A Zr_Al center in amorphous zirconium-aluminum-oxygen (18.2 at.% Zr, 18.2 at.% Al and 63.6 at.% O) (average over sites, Fermi level at the VBM, μ_Zr from ω-Zr and μ_Al from fcc Al) was studied in r2SCAN meta-GGA (remark: the same calculation in HSE06 failed its lab check; a learned potential made the glass), where its formation energy (charge +1) equals -2.75 eV, its formation energy (charge 0) equals 0.85 eV and its formation energy (charge -1) equals 4.37 eV.
Within r2SCAN meta-GGA, a Sn_La center in amorphous lanthanum-oxygen (40 at.% La and 60 at.% O) (mean over sites, Fermi level at the valence band's top, against grey Sn and double hcp La) (remark: the same calculation in HSE06 failed its lab check; a learned potential made the glass) is found to have a formation energy (charge +1) of 2.93 eV, a formation energy (charge 0) of 5.70 eV and a formation energy (charge -1) of 7.14 eV.